{"compound": "Li3Pb2Lu3Te8", "space_group": "P2/m", "method": "DFT-HSE06", "calculated band gap [eV]": 1.43}
{"compound": "KTlS4", "space_group": "P1", "method": "DFT-HSE06", "calculated band gap [eV]": 1.18}